* hexagonal Zr₁₀Al₃Sb₃ (P6̄2m, #189): r²SCAN DOS(E_F) 0.46 per eV per atom
* rhombohedral MnNiSTe (R3m, #160), nanosheet, 3L: DFT-LDA magnetic moment 0.83 Bohr magnetons per atom
* cubic CaYRh₄ (F4̄3m, #216): r²SCAN reflectance at 450 nm 55 %, reflectance at 550 nm 64 %, reflectance at 633 nm 73 %, reflectance at 650 nm 74 %
* monoclinic MgGaSnN₃ (Cc, #9), neutral Ga-on-Mg antisite, 36-atom supercell, referenced to the pure elements: PET-OMat-S (machine-learned potential) formation enthalpy 1.18 eV